| formula | symmetry | case | theory | result | lab value |
|---|---|---|---|---|---|
| cubic Y3GaC | No. 221 | - | DFT (PBEsol) | atomic volume 22.2 Å³/atom | - |
| TiVCo2 | P4/mmm | - | r2SCAN meta-GGA | imaginary part of the interband dielectric function at 3 eV 33; imaginary part of the interband dielectric function at 5 eV 10 | - |
| Te2SO7(010) (Pmn21)/AlF3(10-11) (R-3c) heterojunction | - | - | r2SCAN+rVV10 with HSE06 band edges | hole barrier from Te2SO7 into AlF3 2.88 eV; electron barrier from AlF3 into Te2SO7 -3.04 eV | - |
| tetragonal YPtGa5 | No. 123 | (001)-oriented surface | r2SCAN meta-GGA | surface energy 0.86 J m⁻² | - |
| monoclinic Co3Mn(PO4)4 | No. 6 | - | r2SCAN+U shifted to the HSE06 gap | calculated E_onset − Eg 0.13 eV; energy at which direct absorption first reaches 10 per micrometre 2.74 eV; direct absorption coefficient at 589 nm 0.00 per μm; ideal solar cell efficiency η (thickness L = 0.5 μm, direct absorption) 14.0 % | - |
| monoclinic KAsSe2 | No. 9 | - | r2SCAN+rVV10 | elastic modulus c46 0.8 GPa | - |
| monoclinic YTaF8 | No. 4 | - | r2SCAN+rVV10 | density 5.45 g/cm³; energy above the convex hull of competing phases -8 meV per atom; E_coh 5.90 eV per atom | - |
| rhombohedral Ga4Al3SbAs6 | No. 160 | - | HSE06 hybrid DFT | atomic volume 23.8 Å³/atom | - |
| rock-salt HfN | Fm-3m | - | the Boltzmann equation for a metal (on r2SCAN's electron-phonon coupling, with PBEsol's spin-orbit correction) | electron λ_mfp (300 K, r2SCAN, any SOC correction applied) 4.4 nm; phonon-limited electrical resistivity at 300 K (r2SCAN, including any spin-orbit correction) 16.02 μΩ-cm; ρ(300 K) for 8 nm × 8 nm wire (r2SCAN, SOC-corrected where applicable) 22.3 μΩ-cm; Drude relaxation time at 300 K (r2SCAN, with any spin-orbit correction) 3.6 fs; resistivity anisotropy ρ_max/ρ_min 1.00; ρph(300 K) along the most conductive axis 16.02 μΩ-cm | - |
| Ga3Al2AsSb4 | Imm2 | - | r2SCAN meta-GGA | atomic volume 27.8 Å³/atom | - |
| cubic Fe3Pt | No. 225 | (100)-oriented surface, top layer half a layer of Fe, then FePt | r2SCAN meta-GGA | m_loc of the uppermost Fe sites 3.17 μB; m_loc of the uppermost Pt sites 0.45 μB | - |
| La6Sb2Se3S | C2/m | - | r2SCAN+rVV10 | calculated VBM–CBM gap 0.00 eV | - |
| hexagonal lanthanum chloride | - | - | r2SCAN+rVV10 | Pugh's ratio B/G 1.97; speed of longitudinal sound waves 4.07 km/s; transverse speed of sound 2.24 km/s; mean sound velocity vm 2.50 km/s; Debye temperature θD 250 K; minimum lattice contribution to the thermal conductivity 0.54 W/mK | Debye temperature 119 K (calorimetric, from heat capacity below 20 K, uncertainty 8 K) |
| WRhPd | Cmcm | - | r2SCAN meta-GGA | imaginary part of the interband dielectric function at 0.5 eV 50; imaginary part of the interband dielectric function at 0.75 eV 47; imaginary part of the interband dielectric function at 1 eV 41; imaginary part of the interband dielectric function at 1.25 eV 35; imaginary part of the interband dielectric function at 1.5 eV 32; imaginary part of the interband dielectric function at 2 eV 32 | - |
| tetragonal Sr2Au4Zn3Ge | No. 115 | - | r2SCAN meta-GGA | ωp 4.18 eV; rms electron group velocity at EF 6.65 ×10⁵ m/s; product of resistivity and mean free path 20.3 ×10⁻¹⁶ Ω m²; ωp,min 2.69 eV; largest principal plasma frequency 4.75 eV; product of bulk resistivity and mean free path (ρ0λ) along the optimal axis 15.6 ×10⁻¹⁶ Ω m² | - |
| VP2S6 | R3 | - | sX-LDA | calculated VBM–CBM gap 0.00 eV | - |
| trigonal Li6Hf2ZrN6 | No. 162 | - | r2SCAN meta-GGA | calculated spin-orbit-corrected direct band-gap energy 2.82 eV | - |
| VS3O9 | Cc | - | r2SCAN+U shifted to the HSE06 gap | energy at which direct absorption first reaches 10 per micrometre 1.58 eV | - |
| Nb(110) (Im-3m)/PaAs(100) (Fm-3m) interface | - | - | r2SCAN+rVV10 | work of separation 3.02 J m⁻²; minimum atom–atom distance between film and substrate 2.53 Å; contact potential 1.41 eV | - |
| orthorhombic SrPdO3 | No. 63 | - | r2SCAN meta-GGA | Sr phonon band center 158 1/cm; Pd phonon band center 250 1/cm; O phonon band center 434 1/cm | - |
| CuAuTe2 | I-42d | - | r2SCAN+rVV10 | density of states at the Fermi level with spin-orbit coupling 0.66 per eV per atom | - |
| hexagonal DyZnTl | No. 194 | - | r2SCAN meta-GGA | Zn-site Vzz 5.26 ×10²¹ V/m²; asymmetry parameter of the electric field gradient at Zn 0.00; magnitude of the Zn quadrupole coupling constant 15.5 MHz; highest-frequency Zn NQR line 4.66 MHz; Tl-site Vzz 13.4 ×10²¹ V/m²; asymmetry parameter of the electric field gradient at Tl 0.00 | - |
| trigonal NbMoSeTe3 | No. 156 | +3% biaxial strain in the (0001) plane, other dimensions held | r2SCAN+rVV10 | mean nearest-neighbour (NN) spacing 2.723 Å; min. Nb–1NN distance 2.629 Å; maximum first-shell bond length around niobium 2.833 Å | - |
| monoclinic TaNbO5 | No. 8 | - | PET-OMat-S (machine-learned potential) | atomic volume 18.7 Å³/atom | - |
| NbRhPt3 | Cmcm | - | r2SCAN meta-GGA | Nb-site Vzz -2.11 ×10²¹ V/m²; asymmetry parameter of the electric field gradient at Nb 0.42; magnitude of the Nb quadrupole coupling constant 16.3 MHz; highest-frequency Nb NQR line 2.68 MHz; Rh-site Vzz -7.43 ×10²¹ V/m²; asymmetry parameter of the electric field gradient at Rh 0.16 | - |
| LaOCl(001) (P4/nmm)/ZnAl2O4(100) (Fd-3m) interface | - | - | r2SCAN+rVV10 | minimum atom–atom distance between film and substrate 2.40 Å; interfacial dipole energy -0.635 eV | - |
| DyH2(111) (Fm-3m)/Ru(0001) (P63/mmc) interface | - | - | r2SCAN+rVV10 | work of separation 3.00 J m⁻²; minimum atom–atom distance between film and substrate 1.78 Å; contact potential -2.09 eV | - |
| Rb2Cd(SeO3)2 | R-3m | In on Cd's site, in the growth that favours it most | r2SCAN with HSE06 band edges | defect formation energy E^f for a mid-gap Fermi level 0.23 eV | - |
| orthorhombic Ca2C3 | No. 43 | - | r2SCAN shifted to the HSE06 gap | calculated E_onset − Eg 0.12 eV; energy at which direct absorption first reaches 10 per micrometre 2.19 eV; ideal solar cell efficiency η (thickness L = 0.5 μm, direct absorption) 23.0 % | - |
| orthorhombic KLaSn2O6 | No. 44 | - | DFT (PBEsol) | softest optical mode frequency at q = 0 (negative if unstable) -94.64 1/cm; direction-averaged optical dielectric constant 4.772; long-wavelength refractive index n∞ averaged over polarisation directions 2.184 | - |
| trigonal SrNi2F6 | No. 162 | - | r2SCAN+U | magnetic moment 0.44 Bohr magnetons per atom | - |
| orthorhombic MgHfTa | No. 67 | - | r2SCAN meta-GGA | electron population outside the atomic regions per formula unit 0.07 | - |